DFT results

## crystalline NbC–a-ZrO2 interface
DFT-r2SCAN results
remark: a learned potential made the glass; this method failed its lab check
effective work function of the metal on the dielectric: 4.108 eV

## AlPt–a-HfO2 interface
DFT-r2SCAN results
remark: a learned potential made the glass; this method failed a lab check: effective work function on HfO₂
effective work function of the metal on the dielectric: 4.12 eV

## Ir3Ru on amorphous ZrO2
DFT-r2SCAN results
remark: a learned potential made the glass; this method failed a lab check: effective work function on HfO₂
effective work function of the metal on the dielectric: 4.73 eV

## Ru3In on amorphous SiO2
DFT-r2SCAN results
remark: a learned potential made the glass
effective work function of the metal on the dielectric: 4.188 eV
vacuum work function of the electrode cleaved from the insulator: 4.287 eV
ideal work of separation with unrelaxed surfaces: 0.341 J/m^2

## AgCa–a-Al2O3 interface
DFT-r2SCAN results
remark: a learned potential made the glass; this method failed a lab check: effective work function on HfO₂
effective work function of the metal on the dielectric: 3.365 eV

## crystalline NbYC2 on amorphous Al2O3 with 4.5 O/nm² between them
DFT-r2SCAN results
remark: a learned potential made the glass; this method failed its lab check
effective work function of the metal on the dielectric: 3.672 eV

## crystalline RuTi–a-Al2O3 interface, with 4.5 O/nm² at the interface
DFT-r2SCAN results
remark: a learned potential made the glass; this method failed its lab check
effective work function of the metal on the dielectric: 4.106 eV

## largely disordered Mg–a-HfO2 interface, with 2 O/nm² at the interface
DFT-r2SCAN results
remark: a learned potential made the glass; this method failed its lab check
effective work function of the metal on the dielectric: 3.284 eV

## crystalline Zr3AlC4–a-Al2O3 interface, with 4.5 O/nm² at the interface
DFT-r2SCAN results
remark: a learned potential made the glass; this method failed its lab check
effective work function of the metal on the dielectric: 3.633 eV

## crystalline Al3Nb–a-HfO2 interface, with 4.5 O/nm² at the interface
DFT-r2SCAN results
remark: a learned potential made the glass; this method failed its lab check
effective work function of the metal on the dielectric: 3.598 eV

## AlRe on amorphous HfO2
DFT-r2SCAN results
remark: a learned potential made the glass; this method failed a lab check: effective work function on HfO₂
effective work function of the metal on the dielectric: 3.41 eV

## crystalline MoWC2–a-HfO2 interface, with 7 O/nm² at the interface
DFT-r2SCAN results
remark: a learned potential made the glass; this method failed its lab check
effective work function of the metal on the dielectric: 4.465 eV

## Tl3Ir–a-Al2O3 interface
DFT-r2SCAN results
remark: a learned potential made the glass; this method failed a lab check: effective work function on HfO₂
effective work function of the metal on the dielectric: 3.714 eV

## crystalline WZr on amorphous HfO2 with 4.5 O/nm² between them
DFT-r2SCAN results
remark: a learned potential made the glass; this method failed its lab check
effective work function of the metal on the dielectric: 3.591 eV

## Ta3V–a-HfO2 interface
DFT-r2SCAN results
remark: a learned potential made the glass; this method failed a lab check: effective work function on HfO₂
effective work function of the metal on the dielectric: 3.61 eV

## AlMo–a-HfO2 interface
DFT-r2SCAN results
remark: a learned potential made the glass; this method failed a lab check: effective work function on HfO₂
effective work function of the metal on the dielectric: 3.69 eV

## largely disordered RuSc–a-ZrO2 interface, with 2 O/nm² at the interface
DFT-r2SCAN results
remark: a learned potential made the glass; this method failed its lab check
effective work function of the metal on the dielectric: 3.539 eV

## Be–a-Al2O3 interface
DFT-r2SCAN results
remark: a learned potential made the glass; this method failed a lab check: effective work function on HfO₂
effective work function of the metal on the dielectric: 3.63 eV

## InMo on amorphous HfO2
DFT-r2SCAN results
remark: a learned potential made the glass; this method failed a lab check: effective work function on HfO₂
effective work function of the metal on the dielectric: 4.010 eV

## AlSb–a-Al2O3 interface
DFT-r2SCAN results
remark: a learned potential made the glass; this method failed a lab check: effective work function on HfO₂
effective work function of the metal on the dielectric: 3.573 eV

## largely disordered PtZr–a-HfO2 interface, with 4.5 O/nm² at the interface
DFT-r2SCAN results
remark: a learned potential made the glass; this method failed its lab check
effective work function of the metal on the dielectric: 3.960 eV

## crystalline IrTa–a-HfO2 interface, with 4.5 O/nm² at the interface
DFT-r2SCAN results
remark: a learned potential made the glass; this method failed its lab check
effective work function of the metal on the dielectric: 4.525 eV

## crystalline Ti3MoN4–a-Al2O3 interface, with 7 O/nm² at the interface
DFT-r2SCAN results
remark: a learned potential made the glass; this method failed its lab check
effective work function of the metal on the dielectric: 5.872 eV